Simulation summary

- chromium orthovanadate in P43: r2SCAN+U volume of the conventional unit cell (24 atoms) 239.8 Å³
- V3CuN in Pm-3m: HSE06 conventional cell volume (5 atoms) 57.26 Å³, volume per atom 11.45 Å³